Simulation summary

Ni2MnGe in P4/mmm by r2SCAN → largest magnetic moment from the spin density integrated over an atomic sphere 3.64 μ_B